Simulation summary

Pb5C4Ge (space group R3m); MACE-MPA-0 (machine-learned potential); conventional cell volume (hexagonal axes, 30 atoms) 630.2 Å³
CoSb3 (space group Im-3); r²SCAN+D3; conventional cell volume (Z = 8) 729.9 Å³
ZnCu2GeS4 (space group P1); HSE06; conventional cell volume (16 atoms) 302.0 Å³
VLi3Se2Te2 (space group Cmm2); GAM; conventional cell volume (16 atoms) 547.5 Å³
Cu2O (space group Fm-3m); MACE-MPA-0 (machine-learned potential); conventional cell volume 138.7 Å³; number of formula units Z 4
MoWTaP3 (space group Amm2); rVV10; conventional cell volume 184.8 Å³; number of atoms in the cell 12
Fe2O3 (space group Cmc21); r²SCAN+U; conventional cell volume (Z = 4) 318.0 Å³
GeSi3O8 (space group Cmmm); PET-OMat-S (machine-learned potential); conventional cell volume (24 atoms) 202.8 Å³